Calculated properties

Formula; Space group; Method; Result
indium gallium aluminum antimonide (In5GaAl2Sb8); Cm; PBEsol; "conventional cell volume 806.7 Å³; number of atoms in the cell 32; volume per atom 25.21 Å³"
AuTeBr8; P-1; r²SCAN+rVV10; cell volume V (20 atoms) 650.4 Å³
WTi4C5; R-3m; GFN1-xTB (tight binding); "unit cell volume (hexagonal axes) 285.9 Å³; number of formula units Z 3"
Ga2SrSb2O7; R32; r²SCAN+rVV10; "unit-cell volume (hexagonal axes, 36 atoms) 600.5 Å³; volume per atom 16.68 Å³"
copper tin carbide (Cu2SnC2); Imm2; r²SCAN+rVV10; "volume of the unit cell 284.1 Å³; number of formula units Z 4"
InGaAs2; R3m; PET-OMAD-S (machine-learned potential); "cell volume V (hexagonal axes) 612.1 Å³; number of atoms in the cell 24"
CrB-type LaGa; Cmcm; MACE-MPA-0 (machine-learned potential); "unit cell volume 223.1 Å³; number of atoms in the cell 8; volume per atom 27.89 Å³"
sodium scandium indium iodide (Na2ScInI6); R3; r2SCAN; "unit cell volume (hexagonal axes) 1188 Å³; number of atoms in the cell 30"
Pb5S2SeTe2; I4mm; r2SCAN; "cell volume 626.7 Å³; number of formula units Z 2; volume per atom 31.34 Å³"
PdNi2PtGe2Si2; I4mm; PET-OMat-S (machine-learned potential); "cell volume V 449.4 Å³; number of atoms in the cell 32"
yttrium indium bismuth oxide (Y3In3Bi2O14); C2; r2SCAN; unit cell volume (Z = 2) 589.4 Å³
silver magnesium oxide (Ag2MgO4); I4_1/amd; r²SCAN+U+rVV10; "conventional cell volume 367.6 Å³; number of formula units Z 4"
strontium titanium lead oxide (Sr2TiPbO6); I4/m; MACE-MPA-0 (machine-learned potential); "volume of the unit cell 274.2 Å³; number of formula units Z 2"
magnesium selenide (MgSe2); I4/mcm; SOGGA11; "cell volume 241.6 Å³; number of atoms in the cell 12"
BaGeZr2O6; Pmm2; AM05; "cell volume V 144.0 Å³; number of atoms in the cell 10; volume per atom 14.40 Å³"
SnGa4Sb2Se; I-4; r2SCAN; "cell volume 447.2 Å³; number of formula units Z 2"